- Ba8AgAu4 (C2/m): DFT-r2SCAN DOS at the Fermi level 0.90 per eV per atom
- AgMg5S6 (C2/m): DFT-r2SCAN (remark: metallic, and in good metals electrons carry most of the heat) bulk modulus divided by modulus of rigidity 1.82, P-wave velocity VP 6.42 km/s, vt 3.62 km/s, vm 4.03 km/s, θD 458 K, minimum lattice thermal conductivity 1.1 W/m·K
- ZnCdAl2I8 (P1): r²SCAN+D3(BJ) crystallographic density Dx 4.425 g/cm3, average nearest-neighbour interatomic distance 2.535 Å, lattice constant a 7.339 Å, lattice constant b 7.352 Å, lattice constant c 10.32 Å, average distance from the I site to its first coordination shell 2.546 Å
- TiVC2 (P63/mmc): DFT-r2SCAN average DOS within approximately ±0.2 eV of the Fermi level 0.647 states/eV per atom
- CsLa2CuSe4 (Cmcm): r²SCAN+rVV10 hole effective mass along a 1.2 m_0, hole effective mass along the c axis 4.0 m_0, m*h,b 12 m_0
- gallosilicate sodalite Na4Ga3Si3O12Cl, at 600 K: DFT-r2SCAN cutoff frequency for 50% of the phonon heat transport in 100 nm grains 46 1/cm, cutoff frequency for 90% of the phonon heat transport in 100 nm grains 104 1/cm
- BePbPAs (I212121): DFT-HSE06 theoretical band gap 0.41 eV
- Ca2AsP3N8 (P1): DFT-PBEsol bulk modulus K 98 GPa
- Mg3TeO6 (magnesium orthotellurate) (R-3): DFT-r2SCAN elongation of the equilibrium crystal shape 1.02, flatness of the equilibrium crystal shape 1, proportion of the equilibrium particle surface occupied by the dominant facet type 44 %, surface energy weighted by Wulff facet area fractions 1.37 J m⁻², formation energy of a 5 nm nanoparticle -2.216 eV per atom, ECS sphericity 0.94
- WMoS4 (Cmm2), p-type conduction: HSE06 with spin–orbit coupling Seebeck coefficient α for a doping density of 1e+18/cm³ at 600 K 540 μV K⁻¹, Seebeck coefficient α for a doping density of 1e+19/cm³ at 600 K 344 μV K⁻¹, Seebeck coefficient α for a doping density of 1e+20/cm³ at 600 K 160 μV K⁻¹, Seebeck coefficient α for a doping density of 1e+21/cm³ at 600 K 63 μV K⁻¹
- Mg4Ag (I4/m): DFT-r2SCAN distance between the nearest magnesium and silver atoms 2.84 Å
- AlSeH (P1): MACE-MPA-0+D3(BJ) (machine-learned potential) (remark: without LO-TO splitting) ω_max(Γ) 4107 1/cm
- AgCu2NbSe4 (P-42m), Se self-interstitial (Se_i): r²SCAN+rVV10 with HSE06 band edges number of unpaired spins in charge state +1 1, number of unpaired spins in charge state 0 0.00, number of unpaired spins in charge state -1 1
- RbAcMo2O7 (P4/mmm): r²SCAN+U shifted to the HSE06 gap zero-frequency electronic refractive index 2.19, ε∞ 4.79, refractive index n (λ = 589 nm) 2.33, birefringence Δn at long wavelengths 0.028, optical birefringence at 589 nm 0.045, E_onset (direct absorption, α = 1/μm) 2.30 eV
- clinopyroxene SrMnGe2O6: r²SCAN+U magnetic moment 0.00 μ_B/atom
- RuCuGa2 (Fm-3m): DFT-PBEsol lowest optical phonon frequency at Γ (imaginary shown as negative) 129.0 1/cm